Compound & Symmetry & Theory & Result \\
\hline
AgZnAsO4 & I-4 & r2SCAN meta-GGA & cell volume V 203.8 Å³; number of atoms in the cell 14 \\
TaVO5 & I4mm & r2SCAN meta-GGA & cell volume V 238.7 Å³; number of atoms in the cell 14 \\
Cs2NaMnO4 & P21/m & r²SCAN+U & cell volume V (16 atoms) 305.1 Å³ \\
KLaO2 & P63/mmc & DFT (PBEsol) & cell volume V 146.2 Å³; number of atoms in the cell 8 \\